DFT results

hybrid DFT (HSE06) run on HfW2O8 (hafnium tungsten oxide) [P-3m1, #164] finished: ε_∞ = 3.38, optical index n = 1.84, birefringence = 0.093, sub-gap reflectivity R = 0.087, electronic polarizability = 17.9 Å³ per formula unit
hybrid DFT (HSE06) run on Sr2WO5 [Pnma] finished: ε_∞ = 3.89, optical index n = 1.97, birefringence = 0.063, sub-gap reflectivity R = 0.107, electronic polarizability = 12.8 Å³ per formula unit
hybrid DFT (HSE06) run on Y6NiSi2S14 [P3] finished: ε_∞ = 6.34, optical index n = 2.52, birefringence = 0.001, sub-gap reflectivity R = 0.186, electronic polarizability = 72.4 Å³ per formula unit
r²SCAN+U and HSE06 run on Mn3SiS2F6 [C2, #5] finished: ε_∞ = 3.36, ionic dielectric constant = 6.10, optical index n = 1.83, birefringence = 0.108, sub-gap reflectivity R = 0.086, electronic polarizability = 17.9 Å³ per formula unit
DFT (r2SCAN) run on Sr2LaNbN4 [Pmn21] finished: ε_∞ = 5.54, ionic dielectric constant = 8.73, optical index n = 2.35, birefringence = 0.151, sub-gap reflectivity R = 0.163, electronic polarizability = 22.4 Å³ per formula unit
DFT (r2SCAN) run on Ba2Ga2O5 [Imma] (remark: has imaginary modes) finished: ε_∞ = 4.25, optical index n = 2.06, birefringence = 0.038, sub-gap reflectivity R = 0.120, electronic polarizability = 16.1 Å³ per formula unit, frequency of the highest polar LO mode = 874 1/cm
DFT (r2SCAN) run on Sr2CuO2F [R-3m, #166] finished: ε_∞ = 3.39, ionic dielectric constant = 6.07, optical index n = 1.84, birefringence = 0.153, sub-gap reflectivity R = 0.088, electronic polarizability = 11.6 Å³ per formula unit
hybrid DFT (HSE06) run on TeSO5 [P-1] finished: ε_∞ = 3.44, optical index n = 1.86, birefringence = 0.163, sub-gap reflectivity R = 0.090, electronic polarizability = 10.0 Å³ per formula unit
hybrid DFT (HSE06) run on Sr2YWO6 (strontium yttrium tungsten oxide) [C2/m, #12] finished: ε_∞ = 4.24, optical index n = 2.06, birefringence = 0.059, sub-gap reflectivity R = 0.120, electronic polarizability = 17.4 Å³ per formula unit
DFT (r2SCAN) run on CuPt-ordered GaAlAs2 [R3m] finished: ε_∞ = 9.80, ionic dielectric constant = 2.01, optical index n = 3.13, birefringence = 0.026, sub-gap reflectivity R = 0.266, electronic polarizability = 16.3 Å³ per formula unit
hybrid DFT (HSE06) run on UO2(O2)·4H2O [C2/c] finished: ε_∞ = 2.63, optical index n = 1.62, birefringence = 0.158, sub-gap reflectivity R = 0.056, electronic polarizability = 13.4 Å³ per formula unit; vs expt.: refractive index = 1.579 (at 589 nm, middle principal value)
hybrid DFT (HSE06) run on CoCr(BO3)2 [R-3, #148] finished: ε_∞ = 4.55, optical index n = 2.13, birefringence = 0.102, sub-gap reflectivity R = 0.131, electronic polarizability = 10.7 Å³ per formula unit